Computed values

PdAu2 in C2/m / r²SCAN / conventional cell volume (12 atoms) 200.3 Å³ / volume per atom 16.69 Å³
AlSbO3 in R3m / PET-OMat-S (machine-learned potential) / conventional cell volume (hexagonal axes) 175.2 Å³ / number of atoms in the cell 15 / volume per atom 11.68 Å³
Hf3Pt2PdZnIn2 in Amm2 / SevenNet-l3i5 (machine-learned potential) / conventional cell volume (Z = 2) 337.4 Å³
SrAu4Zn6 in P-6m2 / r²SCAN / conventional cell volume (Z = 1) 199.6 Å³ / volume per atom 18.15 Å³
T′-praseodymium cuprate in I4/mmm / r²SCAN / conventional cell volume (Z = 2) 196.4 Å³ / volume per atom 14.03 Å³
TiTa4C5 in I4/m / r²SCAN / conventional cell volume (Z = 2) 218.6 Å³
CsB3S5 in C2 / GGA-PBE / conventional cell volume (Z = 2) 449.1 Å³
BaCaHf2O6 in Pmm2 / MACE-MPA-0 (machine-learned potential) / conventional cell volume 144.8 Å³ / number of formula units Z 1
Pb2TiZrO6 in P4/mmm / SevenNet-0 (machine-learned potential) / conventional cell volume (10 atoms) 138.0 Å³ / volume per atom 13.80 Å³
Al2PAs in R3m / GGA-PBEsol / conventional cell volume (hexagonal axes) 518.8 Å³ / number of atoms in the cell 24 / volume per atom 21.62 Å³
Ni2C in P63/mmc / SevenNet-0 (machine-learned potential) / conventional cell volume 56.12 Å³ / number of atoms in the cell 6
NbWCSi in Pmm2 / GGA-PBE / conventional cell volume 54.90 Å³ / number of atoms in the cell 4
fluorite-type SrCl2 in Fm-3m / DFT-LDA / conventional cell volume 317.4 Å³ / number of atoms in the cell 12
CoNiCu4Al4 in Cm / GGA-PBEsol / conventional cell volume 258.6 Å³ / number of formula units Z 2 / volume per atom 12.93 Å³
La3Ag4In7 in C2/m / r²SCAN / conventional cell volume (Z = 2) 692.7 Å³
Sc3Ir2In in P4/mmm / DFT-LDA / conventional cell volume (Z = 1) 106.1 Å³